{"compound": "Cu2S", "space_group": "#63", "method": "DFT-HSE06", "remark": "without LO-TO splitting", "ω_max(Γ) [cm⁻¹]": 402}
{"compound": "2H-SnS2", "system": "sheet, 1 monolayer", "method": "PET-MAD-S 1.6 (machine-learned potential)", "remark": "doubtful: it includes the strain energy of another functional's geometry", "formation energy [eV atom⁻¹]": -0.5}